Computed values

PBE+D3(BJ) predicts that In4Al2Se3S3 (Cm) has a volume of the conventional unit cell (Z = 2) of 564.4 Å³ and a volume per atom of 23.52 Å³.
r2SCAN+rVV10 gives tetragonal PbTiO3 (P4mm) (remark: doubtful: it relaxed to a cell whose proportions differ from the given one's by over 8%) a volume of the conventional unit cell (Z = 1) of 63.26 Å³.
GFN1-xTB (tight binding) predicts that ordered Si0.5Ge0.5 (C2/m) has a volume of the conventional unit cell (24 atoms) of 555.6 Å³.
r²SCAN predicts that PdCu2Li2 (R-3m) has a volume of the conventional unit cell (hexagonal axes) of 185.6 Å³, a number of atoms in the cell of 15 and a volume per atom of 12.37 Å³.
HSE predicts that Cd2OS (I-42d) has a volume of the conventional unit cell of 325.0 Å³ and a number of atoms in the cell of 16.
r²SCAN predicts that ordered In0.2Ga0.8P (I-4m2) has a volume of the conventional unit cell (20 atoms) of 425.5 Å³ and a volume per atom of 21.28 Å³.
r²SCAN predicts that AlN3 (C2) has a volume of the conventional unit cell of 2148 Å³, a number of formula units Z of 8 and a volume per atom of 67.11 Å³.
r²SCAN predicts that Zr2CuN (Cmcm) has a volume of the conventional unit cell (16 atoms) of 239.2 Å³.